| Formula | Space group | Functional | Result |
|---|---|---|---|
| K$_{5}$AgO$_{2}$Te | No. 123 | r2SCAN+rVV10 shifted to the HSE06 gap | threshold energy for direct absorption of 1 per micrometer 3.23 eV; computed E$_{onset}$ − E$_{g}$ 0.59 eV; threshold energy for direct absorption of 10 per micrometer 3.90 eV; direct optical absorption coefficient α at λ = 589 nm 0.00 per μm; theoretical maximum power conversion efficiency of a 0.5 μm thick solar cell from direct absorption 2.5 % |
| C9H3BrOS2 | P-1 | r2SCAN+rVV10 shifted to the HSE06 gap | threshold energy for direct absorption of 1 per micrometer 2.82 eV; computed E$_{onset}$ − E$_{g}$ 0.10 eV; direct optical absorption coefficient α at λ = 589 nm 0.00 per μm; theoretical maximum power conversion efficiency of a 0.5 μm thick solar cell from direct absorption 6.8 % |
| RbRu(NH$_{3}$)$_{6}$(ClO$_{4}$)$_{2}$Cl$_{2}$ | No. 148 | r2SCAN+rVV10 shifted to the HSE06 gap | threshold energy for direct absorption of 1 per micrometer 4.57 eV; computed E$_{onset}$ − E$_{g}$ 1.79 eV; threshold energy for direct absorption of 10 per micrometer 8.24 eV; direct optical absorption coefficient α at λ = 589 nm 0.00 per μm; theoretical maximum power conversion efficiency of a 0.5 μm thick solar cell from direct absorption 0.2 % |
| NaTlSrF6 | P-31c | r2SCAN shifted to the HSE06 gap | threshold energy for direct absorption of 1 per micrometer 6.15 eV; computed E$_{onset}$ − E$_{g}$ 0.38 eV; threshold energy for direct absorption of 10 per micrometer 6.50 eV; direct optical absorption coefficient α at λ = 589 nm 0.00 per μm; theoretical maximum power conversion efficiency of a 0.5 μm thick solar cell from direct absorption 0.0 % |
| LiMgInF$_{6}$ | No. 102 | r2SCAN shifted to the HSE06 gap | threshold energy for direct absorption of 1 per micrometer 7.95 eV; computed E$_{onset}$ − E$_{g}$ 0.33 eV; threshold energy for direct absorption of 10 per micrometer 8.38 eV; direct optical absorption coefficient α at λ = 589 nm 0.00 per μm; theoretical maximum power conversion efficiency of a 0.5 μm thick solar cell from direct absorption 0.0 % |
| LiLuSiO4 | Pnma | r2SCAN shifted to the HSE06 gap | threshold energy for direct absorption of 1 per micrometer 7.06 eV; computed E$_{onset}$ − E$_{g}$ 0.45 eV; threshold energy for direct absorption of 10 per micrometer 8.13 eV; direct optical absorption coefficient α at λ = 589 nm 0.00 per μm; theoretical maximum power conversion efficiency of a 0.5 μm thick solar cell from direct absorption 0.0 % |
| C$_{40}$H$_{24}$N$_{2}$Ni$_{2}$O$_{10}$ | No. 2 | r2SCAN+rVV10 shifted to the HSE06 gap | threshold energy for direct absorption of 1 per micrometer 3.90 eV; computed E$_{onset}$ − E$_{g}$ 0.27 eV; threshold energy for direct absorption of 10 per micrometer 4.23 eV; direct optical absorption coefficient α at λ = 589 nm 0.00 per μm; theoretical maximum power conversion efficiency of a 0.5 μm thick solar cell from direct absorption 0.2 % |
| Ce$_{2}$AlVO$_{6}$ | No. 14 | r2SCAN+U shifted to the HSE06 gap | threshold energy for direct absorption of 1 per micrometer 2.80 eV; computed E$_{onset}$ − E$_{g}$ 0.13 eV; threshold energy for direct absorption of 10 per micrometer 2.94 eV; direct optical absorption coefficient α at λ = 589 nm 0.00 per μm; theoretical maximum power conversion efficiency of a 0.5 μm thick solar cell from direct absorption 5.3 % |
| K2NaTlBr4 | P2/m | r2SCAN+rVV10 shifted to the HSE06 gap | threshold energy for direct absorption of 1 per micrometer 4.60 eV; computed E$_{onset}$ − E$_{g}$ 0.20 eV; threshold energy for direct absorption of 10 per micrometer 5.09 eV; direct optical absorption coefficient α at λ = 589 nm 0.00 per μm; theoretical maximum power conversion efficiency of a 0.5 μm thick solar cell from direct absorption 0.0 % |
| Ag$_{2}$Pb$_{3}$Br$_{8}$ | No. 12 | r2SCAN+rVV10 shifted to the HSE06 gap | threshold energy for direct absorption of 1 per micrometer 3.68 eV; computed E$_{onset}$ − E$_{g}$ 0.25 eV; threshold energy for direct absorption of 10 per micrometer 4.02 eV; direct optical absorption coefficient α at λ = 589 nm 0.00 per μm; theoretical maximum power conversion efficiency of a 0.5 μm thick solar cell from direct absorption 0.8 % |
| BiNb3(PO4)6 | R3 | r2SCAN shifted to the HSE06 gap | threshold energy for direct absorption of 1 per micrometer 3.79 eV; computed E$_{onset}$ − E$_{g}$ 0.04 eV; threshold energy for direct absorption of 10 per micrometer 4.42 eV; direct optical absorption coefficient α at λ = 589 nm 0.00 per μm; theoretical maximum power conversion efficiency of a 0.5 μm thick solar cell from direct absorption 0.3 % |
| SrAsF$_{5}$ | No. 57 | r2SCAN shifted to the HSE06 gap | threshold energy for direct absorption of 1 per micrometer 7.05 eV; computed E$_{onset}$ − E$_{g}$ 0.21 eV; threshold energy for direct absorption of 10 per micrometer 7.18 eV; direct optical absorption coefficient α at λ = 589 nm 0.00 per μm; theoretical maximum power conversion efficiency of a 0.5 μm thick solar cell from direct absorption 0.0 % |
| wolframite-type MgWO$_{4}$ | - | r2SCAN shifted to the HSE06 gap | threshold energy for direct absorption of 1 per micrometer 4.95 eV; computed E$_{onset}$ − E$_{g}$ 0.08 eV; threshold energy for direct absorption of 10 per micrometer 5.17 eV; direct optical absorption coefficient α at λ = 589 nm 0.00 per μm; theoretical maximum power conversion efficiency of a 0.5 μm thick solar cell from direct absorption 0.0 % |
| Rb$_{3}$HIBr | No. 12 | r2SCAN+rVV10 shifted to the HSE06 gap | threshold energy for direct absorption of 1 per micrometer 3.97 eV; computed E$_{onset}$ − E$_{g}$ 0.45 eV; threshold energy for direct absorption of 10 per micrometer 4.90 eV; direct optical absorption coefficient α at λ = 589 nm 0.00 per μm; theoretical maximum power conversion efficiency of a 0.5 μm thick solar cell from direct absorption 0.0 % |
| BaCa$_{2}$CoF$_{8}$ | No. 10 | r2SCAN+U shifted to the HSE06 gap | threshold energy for direct absorption of 1 per micrometer 6.46 eV; computed E$_{onset}$ − E$_{g}$ 0.87 eV; threshold energy for direct absorption of 10 per micrometer 8.63 eV; direct optical absorption coefficient α at λ = 589 nm 0.00 per μm; theoretical maximum power conversion efficiency of a 0.5 μm thick solar cell from direct absorption 0.0 % |
| Tl$_{2}$AgScCl$_{6}$ | No. 148 | r2SCAN+rVV10 shifted to the HSE06 gap | threshold energy for direct absorption of 1 per micrometer 4.66 eV; computed E$_{onset}$ − E$_{g}$ 0.09 eV; threshold energy for direct absorption of 10 per micrometer 4.80 eV; direct optical absorption coefficient α at λ = 589 nm 0.00 per μm; theoretical maximum power conversion efficiency of a 0.5 μm thick solar cell from direct absorption 0.0 % |